According to r2SCAN meta-GGA, Al5N2Sb3 (space group Cm) has a density of states within about 0.2 eV of the Fermi level of 0.219 states/eV per atom.
At the r2SCAN meta-GGA level, Au5Al (space group P-62m) shows a density of states within about 0.2 eV of the Fermi level of 0.285 states/eV per atom, a Drude plasma energy (mean over directions) of 7.632 eV, a Drude plasma energy (in the basal plane) of 7.065 eV, a Drude plasma energy (along c) of 8.654 eV, a resistivity times mean free path, ρλ (mean over directions) of 10.26 10⁻¹⁶ Ω m² and a resistivity times mean free path, ρλ (in the basal plane) of 11.64 10⁻¹⁶ Ω m².
According to rMS-RPBEl, the (100) surface of ScFeSi (space group P4/nmm) (9.7 Å film) has a density of states within about 0.2 eV of the Fermi level of 0.772 states/eV per atom, a spin polarisation near the Fermi level of -25.56 % and a largest spin moment on one atom of 1.649 μB.
According to r²SCAN+SOC, Ca4Pd4ZnCd (space group C2/m) has a density of states within about 0.2 eV of the Fermi level of 0.402 states/eV per atom.
According to r2SCAN meta-GGA, AlTiPt6 (space group P4/mmm) has a density of states within about 0.2 eV of the Fermi level of 0.490 states/eV per atom.
According to DFT (PBEsol), TiAgB (space group Cmcm) (ε_biax = +1.2% in the (100) plane) has a density of states within about 0.2 eV of the Fermi level of 0.422 states/eV per atom, an energy relative to the unstrained cell of 2.804 meV/atom and a mean in-plane stress, positive in tension of 2.957 GPa.
According to rVV10, 2H-TaS2 (space group P63/mmc) (+2.4% uniaxial strain along [1-100]) has a density of states within about 0.2 eV of the Fermi level of 0.846 states/eV per atom, an energy relative to the unstrained cell of 5.899 meV/atom and a uniaxial stress, positive in tension of 3.840 GPa.
At the SCAN level, Mo2AlRh (space group Cmmm) (remark: doubtful) shows a density of states within about 0.2 eV of the Fermi level of 0.630 states/eV per atom and a mean Fermi velocity of 4.803 10⁵ m/s.
According to HSE06 hybrid DFT, the (001) surface of Ni4Au2Sn7 (space group C2/m) (8.2 Å film) has a density of states within about 0.2 eV of the Fermi level of 0.480 states/eV per atom.
According to DFT-LDA, RuSi2 (space group P4/mmm) has a density of states within about 0.2 eV of the Fermi level of 0.273 states/eV per atom and a mean Fermi velocity of 4.408 10⁵ m/s.
According to BEEF-vdW, monostrontium ruthenate (space group I4/mcm) has a density of states within about 0.2 eV of the Fermi level of 0.371 states/eV per atom, a spin polarisation near the Fermi level of -59.55 % and a largest spin moment on one atom of 1.411 μB. Measurements on SrRuO3 (perovskite, Pnma) find an ordered moment of 1.4 μB (for Ru, neutron diffraction).
According to r²SCAN+rVV10, RhNi3 (space group Pm-3m) has a density of states within about 0.2 eV of the Fermi level of 1.183 states/eV per atom, a mean Fermi velocity of 3.115 10⁵ m/s, a spin polarisation near the Fermi level of -68.24 % and a largest spin moment on one atom of 0.931 μB.
According to GAM, SrNiMnGe2 (space group I-4m2) (ε_biax = -1.5% in the (110) plane) has a density of states within about 0.2 eV of the Fermi level of 0.508 states/eV per atom, a spin polarisation near the Fermi level of 20.27 % and a largest spin moment on one atom of 3.645 μB.
At the rVV10 level, OsInOCl4 (space group C2/m) shows a density of states within about 0.2 eV of the Fermi level of 0.361 states/eV per atom, a shear modulus (Hill average) of 23.93 GPa, a Young's modulus (Hill average) of 59.80 GPa and a Poisson's ratio (Hill average) of 0.250.
At the BLYP level, AgCu2Ga (space group P4/mmm) shows a density of states within about 0.2 eV of the Fermi level of 0.323 states/eV per atom and a mean Fermi velocity of 10.22 10⁵ m/s.
At the vdW-DF level, Ti2CuAl (space group P21/m) (+1.2% uniaxial deformation along [100]) shows a density of states within about 0.2 eV of the Fermi level of 0.763 states/eV per atom.
According to GW (G0W0 from PBEsol), Li3Zn (space group Fm-3m) has a density of states within about 0.2 eV of the Fermi level of 0.460 states/eV per atom and a mean Fermi velocity of 7.177 10⁵ m/s.
According to HSE06 hybrid DFT, AlCoCuNi (space group Pmmm) has a density of states within about 0.2 eV of the Fermi level of 0.318 states/eV per atom, a spin polarisation near the Fermi level of -4.66 % and a largest spin moment on one atom of 1.875 μB.
At the r²SCAN+SOC level, AlNb2Mo3 (space group Cmmm) shows a density of states within about 0.2 eV of the Fermi level of 0.732 states/eV per atom.
According to SCAN+rVV10, the ScZrBi(001) surface (space group P4/nmm) (7.9 Å slab) has a density of states within about 0.2 eV of the Fermi level of 0.765 states/eV per atom.
According to WC, Ag3Si2 (space group R-3m) has a density of states within about 0.2 eV of the Fermi level of 0.294 states/eV per atom.
According to rVV10+SOC, VTiS3Se (space group P3m1) has a density of states within about 0.2 eV of the Fermi level of 0.364 states/eV per atom, a largest spin moment on one atom of 0.973 μB and a largest orbital moment on one atom, in size of 0.008 μB.
According to r²SCAN+SOC, TiTa5Ge3 (space group R3) (ε_biax = +0.8% in the (0001) plane) has a density of states within about 0.2 eV of the Fermi level of 0.424 states/eV per atom.
According to r2SCAN meta-GGA, NbW4Mo5 (space group P4/mmm) (remark: doubtful) has a density of states within about 0.2 eV of the Fermi level of 0.579 states/eV per atom.